DFT results

When Cs2SiCl5F (space group I4mm) is calculated with r²SCAN, the r²SCAN bandgap excluding SOC is 4.21 eV.

When Tb2CuInC (space group P4/mmm) is calculated with r²SCAN, the density of states within about 0.4 eV of the Fermi energy is 0.824 states/eV per atom, the spin polarisation of the electronic states near the Fermi level is -24.40 % and the maximum spin magnetic moment on a single atom is 5.944 μB.

When Na2LaIrH8 (space group P-3m1) is calculated with r²SCAN, the average volume per atom is 10.9 Å³ per atom.

We ran r²SCAN+rVV10 on hexagonal gallium(II) sulfide (0001) with a hexagonal zinc oxide (0001)A overlayer, fit 2 and found that its work of interfacial separation is 0.591 J/m2 and its minimum atom–atom distance between film and substrate is 1.94 Å.

We ran r²SCAN with HSE06 band edges on the Li_Be defect in Zn3BeS4 (space group I-42m) and found that its no. of unpaired electrons for defect charge +1 is 0.00, its no. of unpaired electrons for defect charge 0 is 1 and its no. of unpaired electrons for defect charge -1 is 0.00.

We ran r²SCAN on A15 Ta3Au (space group Pm-3n) (remark: the magnetic order is undecided) and found that its maximum local moment m_max is 0.07 μB, its volume magnetization μ_0M is 0.07 T, its absolute value of the spin polarization at E_F is 2 % and its min(E_non-FM) − E_FM is 1 meV per magnetic atom.

We ran r²SCAN on MgAg4Ga4 (space group C2/m) and found that its average atomic basin volume of magnesium from Bader analysis is 6.1 Å3, its average atomic basin volume of silver from Bader analysis is 20.7 Å3 and its average atomic basin volume of gallium from Bader analysis is 17.8 Å3.

When the Zr_Y defect in Y2Hf2O5Se2 (space group I4/mmm) is calculated with r²SCAN with HSE06 band edges, the ZPL position for hole capture by a center of charge 0 is 2.19 eV, the lattice reorganization energy λ (h⁺ capture, initial q = 0) is 0.73 eV, the ⟨ħω⟩ (h⁺ capture, initial q = 0) is 31 meV, the HR factor S, lower limit (h⁺ capture, charge state 0) is 23.6 and the PL peak position for radiative hole capture by the 0 charge state is 1.45 eV.

We ran r²SCAN on MgCoSn3 (space group C2/m) and found that its DOS at E_F with SOC is 0.36 per eV per atom.

When Cd8Se7S (space group F-43m) is calculated with r²SCAN, the Fröhlich coupling constant for electrons is 0.40, the electron Fröhlich polaron binding energy E_pol is 10.7 meV, the effective mass of the large electron polaron is 0.109 m₀, the Fröhlich α_h is 1.05, the E_b of the large hole polaron is 28.2 meV and the large-polaron mass m_pol (holes) is 1.005 m₀.

When non-crystalline HfAlZrON (14.2 at.% Hf, 13.8 at.% Al, 11.4 at.% Zr, 37.5 at.% O and 23 at.% N) is calculated with r²SCAN+rVV10 (remark: a learned potential made the glass), the average BEC of Al is 2.92 e, the average BEC of Hf is 4.76 e, the average BEC of N is -3.04 e, the average BEC of O is -2.50 e and the average BEC of Zr is 4.85 e.

When Cs2AgAuCl6 (space group I4/mmm) is calculated with r²SCAN+rVV10, the root-mean-square displacement of chlorine along the c axis at 298 K is 0.170 Å and the rms vibrational amplitude of chlorine in a direction perpendicular to c at 298 K is 0.156 Å.